DFT results

## dolomite-type SrSnB2O6 in R-3, rhombohedral
DFT-r2SCAN results
self-trapped electron level depth: 2.38 eV
E_ST (electron): 0.65 eV
energy gain from electron self-localization on a metal or metalloid atom: 0.65 eV

## tetragonal lanthanum orthovanadate in I41/amd, tetragonal
DFT-r2SCAN results
self-trapped electron level depth: 1.37 eV
E_ST (electron): 0.42 eV
energy gain from electron self-localization on a metal or metalloid atom: 0.42 eV

## magnesium tungsten oxide Mg3WO6 in P21/c, monoclinic
DFT-r2SCAN results
self-trapped electron level depth: 1.67 eV
E_ST (electron): 0.64 eV
energy gain from electron self-localization on a metal or metalloid atom: 0.64 eV

## copper tantalum oxide CuTaO3 in C2/m, monoclinic
DFT-r2SCAN results
self-trapped electron level depth: 0.57 eV
E_ST (electron): 0.25 eV
Ta-site electron polaron level below the conduction band edge: 0.57 eV

## copper molybdenum oxide Cu2MoO4 in Fddd, orthorhombic
DFT-r2SCAN results
self-trapped electron level depth: 0.75 eV
E_ST (electron): 0.21 eV
energy gain from electron self-localization on a metal or metalloid atom: 0.21 eV